Calculated properties

We ran r2SCAN on monoclinic AlSrH₄I (space group C2/m) and found that its heat of formation is -0.61 eV atom⁻¹. We ran r2SCAN on monoclinic TaZr₂Li₂N₅ (space group C2/m) and found that its heat of formation is -1.50 eV atom⁻¹. We ran r2SCAN on orthorhombic SnBeO₃ (space group Cmcm) and found that its heat of formation is -2.15 eV atom⁻¹. When Co4GaGe3 (space group R3) is calculated with OFR2, the heat of formation is -0.19 eV atom⁻¹.